First-principles data

At the DFT-HSE06 level, Be2TeSe (P-4m2) shows a computed band gap of 2.60 eV.